Calculated properties

At the r²SCAN+rVV10 level, monoclinic Bi4Ga2Se9 [C2/m] shows a frequency of the softest optical mode at the Brillouin-zone center of 28 cm^-1, a highest phonon frequency at Γ with the non-analytical term correction of 279 cm^-1 and an average frequency of the IR-active modes of 85 cm^-1.
According to r²SCAN+rVV10, Be4O(SO4)3 [F-43c] has a frequency of the softest optical mode at the Brillouin-zone center of 62 cm^-1 and a highest phonon frequency at Γ with the non-analytical term correction of 1276 cm^-1.
At the r2SCAN meta-GGA level, hexagonal BaCdGe [P63/mmc] shows a frequency of the softest optical mode at the Brillouin-zone center of 43 cm^-1 and a maximum zone-center phonon frequency without the nonanalytic correction of 174 cm^-1.
At the r²SCAN+rVV10 level, trigonal BeAlF5 [P321] shows a frequency of the softest optical mode at the Brillouin-zone center of 96 cm^-1 and a highest phonon frequency at Γ with the non-analytical term correction of 979 cm^-1.